Calculated properties

formula & space group & theory & result \\
\hline
F$_6$VY & No. 225 & r²SCAN+U & volume of the conventional unit cell (Z = 4) 555.8 Å³ \\
GeHfV & No. 139 & r2SCAN & volume of the conventional unit cell (Z = 4) 199.4 Å³; volume per atom 16.62 Å³ \\
CdS$_2$Se$_2$Zn$_3$ & No. 38 & r2SCAN & volume of the conventional unit cell 360.5 Å³; number of formula units Z 2 \\
HgMgSe$_2$ & No. 156 & PBEsol & volume of the conventional unit cell 110.3 Å³; number of formula units Z 1 \\
Br$_4$Cl$_2$PtTl$_2$ & No. 12 & r²SCAN+rVV10 & volume of the conventional unit cell (18 atoms) 504.0 Å³; volume per atom 28.00 Å³ \\
AgBr$_2$Cu & No. 123 & r2SCAN & volume of the conventional unit cell 87.73 Å³; number of atoms in the cell 4 \\
MoNb$_4$Ta$_2$W$_5$ & No. 8 & PBEsol & volume of the conventional unit cell (Z = 2) 394.1 Å³ \\
BeCdSeTe & No. 156 & r²SCAN+rVV10 & volume of the conventional unit cell (4 atoms) 100.9 Å³ \\
MoSSe & No. 187 & PBE+D3(BJ) & volume of the conventional unit cell (Z = 2) 110.5 Å³ \\
defect chalcopyrite mercury thiogallate & - & r²SCAN+rVV10 & volume of the conventional unit cell 313.4 Å³; number of atoms in the cell 14 \\
Ba$_2$CaS$_3$ & No. 164 & MACE-MPA-0+D3(BJ) (machine-learned potential) & volume of the conventional unit cell (6 atoms) 174.8 Å³ \\
SnS & P212121 & r²SCAN+rVV10 & volume of the conventional unit cell (Z = 8) 405.3 Å³ \\